DFT results

[Boltzmann equation in r²SCAN+U, with Mg's mass set to 58.7] MgNiO₂ (No. 166), temperature: 300, mass of: Mg, mass: 58.7 (remark: without scattering by spins): lattice thermal conductivity along b at 300 K by the Boltzmann equation in r2SCAN+U, with one element's mass changed = 25.22 W/(m K), lattice thermal conductivity along c at 300 K by the Boltzmann equation in r2SCAN+U, with one element's mass changed = 26.48 W/(m K)